Computed values

[r2SCAN and r2SCAN+rVV10] Ag₂GaSbSe₄ (I4̄): maximum electronic contribution to the Pockels coefficient = 3.07 pm/V